PbVO2H [#123], with the lattice vectors of BaVO2H by PBEsol+DMFT => Sommerfeld coefficient γ 31.770 mJ/(mol K²)
ZrTiSe4 [#10], -3% equibiaxial strain in (100) by PBEsol+DMFT => Sommerfeld coefficient γ 2.568 mJ/(mol K²)
Ti2Ta5 [R-3m], +1% uniaxial strain along [11-20] by PBEsol+DMFT => Sommerfeld coefficient γ 31.129 mJ/(mol K²)
CoPdAgIn [#47] by PBEsol+DMFT => Sommerfeld coefficient γ 125.76 mJ/(mol K²)